First-principles data

Ni₂SrAs₂ [P4/nmm] by r²SCAN -> unscreened plasma energy of free electrons 3.94 eV, least unscreened plasma energy over polarisations 2.45 eV, lowest plasmon 15.63 eV, plasmonic quality −ε1/ε2 at 633 nm 0.45, sunlight absorbed by an opaque piece 43 %, daylight through a 10 nm film 49 %
IrRhCo₂ [I-4m2] by r²SCAN -> unscreened plasma energy of free electrons 5.04 eV, plasmonic quality −ε1/ε2 at 633 nm 0.12, sunlight absorbed by an opaque piece 29 %, daylight through a 10 nm film 8 %, width of hyperbolic range 0.00 eV, mean interband ε2 from 800 to 2500 nm 65
Zr₂ScMgN₄ [Imma] by r²SCAN -> unscreened plasma energy of free electrons 4.77 eV, least unscreened plasma energy over polarisations 4.51 eV, lowest plasmon 1.77 eV, width of clear window above plasmon 1.03 eV, sunlight absorbed by an opaque piece 53 %, daylight through a 10 nm film 92 %
CuIr₃Ba₂Sb₄ [P-4m2] by r²SCAN -> unscreened plasma energy of free electrons 3.92 eV, least unscreened plasma energy over polarisations 2.73 eV, lowest plasmon 12.85 eV, plasmonic quality −ε1/ε2 at 633 nm 0.23, sunlight absorbed by an opaque piece 45 %, daylight through a 10 nm film 44 %